According to DFT-r2SCAN, Na2LiAs (space group P63/mmc) has an energy above hull (E_hull) of 0.0 meV/atom, a cohesive energy (E_coh) of 2.30 eV per atom and a crystallographic density Dx of 2.47 g/cc.
According to DFT-r2SCAN, Cu3In3Ta2S8 (space group C2) has an energy above hull (E_hull) of 116 meV/atom, a cohesive energy (E_coh) of 4.35 eV per atom, a crystallographic density Dx of 4.70 g/cc and a ΔHf (incl. SOC) of -0.695 eV per atom.
At the r²SCAN+rVV10 level, Ag2ZnP2S6 (space group C2/c) shows an energy above hull (E_hull) of 0.0 meV/atom, a cohesive energy (E_coh) of 3.44 eV per atom and a crystallographic density Dx of 3.97 g/cc.
According to DFT-r2SCAN, YTiNbO6 (space group P21/c) has an energy above hull (E_hull) of 7 meV/atom, a cohesive energy (E_coh) of 7.00 eV per atom and a crystallographic density Dx of 5.12 g/cc.
At the r²SCAN+rVV10 level, Ag2AlBr5 (space group C2/c) shows an energy above hull (E_hull) of 59 meV/atom, a cohesive energy (E_coh) of 2.97 eV per atom and a crystallographic density Dx of 4.45 g/cc.
According to r²SCAN+U, CuNiSnO4 (space group Imma) has an energy above hull (E_hull) of 87 meV/atom, a crystallographic density Dx of 6.45 g/cc and a ΔHf (incl. SOC) of -1.338 eV per atom.
At the DFT-r2SCAN level, BaLa2CdO5 (space group I4/mcm) shows an energy above hull (E_hull) of 52 meV/atom, a cohesive energy (E_coh) of 5.70 eV per atom and a crystallographic density Dx of 6.83 g/cc.
According to r²SCAN+rVV10, Cs2Au2ZrTe4 (space group C222) has an energy above hull (E_hull) of 0.0 meV/atom, a cohesive energy (E_coh) of 3.70 eV per atom, a crystallographic density Dx of 6.66 g/cc and a ΔHf (incl. SOC) of -0.893 eV per atom.
According to DFT-r2SCAN, Na3Ba2NpO6 (space group C2/m) has an energy above hull (E_hull) of 47 meV/atom, a cohesive energy (E_coh) of 4.97 eV per atom, a crystallographic density Dx of 5.49 g/cc and a ΔHf (incl. SOC) of -2.593 eV per atom.
According to r²SCAN+rVV10, Rb3KCaCl6 (space group R-3c) has an energy above hull (E_hull) of 0.0 meV/atom, a cohesive energy (E_coh) of 3.69 eV per atom and a crystallographic density Dx of 2.67 g/cc.
According to r²SCAN+rVV10, Pb5Bi2Te8 (space group P-3m1) has an energy above hull (E_hull) of 4 meV/atom, a cohesive energy (E_coh) of 3.12 eV per atom, a crystallographic density Dx of 7.96 g/cc and a ΔHf (incl. SOC) of -0.328 eV per atom.
According to r²SCAN+rVV10, Sr4SCl6 (space group P42/nmc) has an energy above hull (E_hull) of 51 meV/atom, a cohesive energy (E_coh) of 4.50 eV per atom and a crystallographic density Dx of 3.02 g/cc.
According to r²SCAN+rVV10, Cs3DyEr2Se6 (space group C2/m) (remark: 4f levels left out) has an energy above hull (E_hull) of 1 meV/atom and a crystallographic density Dx of 6.04 g/cc.
At the r²SCAN+rVV10 level, CsLaCl4 (space group Pnma) shows an energy above hull (E_hull) of 7 meV/atom, a cohesive energy (E_coh) of 4.42 eV per atom and a crystallographic density Dx of 3.95 g/cc.
According to r²SCAN+U+rVV10, CsFeH3CP2O10 (space group P21/c) has an energy above hull (E_hull) of 13 meV/atom and a crystallographic density Dx of 3.08 g/cc.
According to DFT-r2SCAN, NaTlBaO3 (space group C2/c) has an energy above hull (E_hull) of 0.0 meV/atom, a cohesive energy (E_coh) of 4.02 eV per atom, a crystallographic density Dx of 7.02 g/cc and a ΔHf (incl. SOC) of -1.719 eV per atom.
At the r²SCAN+U level, CsSrPuBr6 (space group P-31c) shows an energy above hull (E_hull) of 28 meV/atom and a crystallographic density Dx of 3.85 g/cc.
At the r²SCAN+U level, β-Co2As2O7 (space group C2/m) shows an energy above hull (E_hull) of 22 meV/atom and a crystallographic density Dx of 4.80 g/cc.
At the DFT-r2SCAN level, BaScO(AsO4) (space group C2/c) shows an energy above hull (E_hull) of 62 meV/atom, a cohesive energy (E_coh) of 5.62 eV per atom and a crystallographic density Dx of 4.75 g/cc.
At the r²SCAN+rVV10 level, K3Mg2PaSe6 (space group C2/m) shows an energy above hull (E_hull) of 0.0 meV/atom, a cohesive energy (E_coh) of 4.02 eV per atom, a crystallographic density Dx of 4.49 g/cc and a ΔHf (incl. SOC) of -1.575 eV per atom.
According to r²SCAN+rVV10, Tl4Pu3TiS8 (space group R-3m) has an energy above hull (E_hull) of 38 meV/atom, a cohesive energy (E_coh) of 4.54 eV per atom, a crystallographic density Dx of 7.58 g/cc and a ΔHf (incl. SOC) of -1.360 eV per atom.
According to DFT-r2SCAN, Bi7Ta3O18 (space group P1) has an energy above hull (E_hull) of 3 meV/atom, a cohesive energy (E_coh) of 5.27 eV per atom, a crystallographic density Dx of 9.28 g/cc and a ΔHf (incl. SOC) of -1.904 eV per atom. Experiment gives Bi7Ta3O18 (phase not stated) a density of 9.395 g/cm³ (from XRD lattice parameters).
According to DFT-r2SCAN, Rb3NaOs2O8 (space group P-3m1) has an energy above hull (E_hull) of 53 meV/atom, a cohesive energy (E_coh) of 4.52 eV per atom, a crystallographic density Dx of 5.16 g/cc and a ΔHf (incl. SOC) of -1.503 eV per atom.
At the DFT-r2SCAN level, HfFeRhAl (space group F-43m) shows an energy above hull (E_hull) of 60 meV/atom, a cohesive energy (E_coh) of 5.68 eV per atom, a crystallographic density Dx of 10.49 g/cc and a ΔHf (incl. SOC) of -0.675 eV per atom.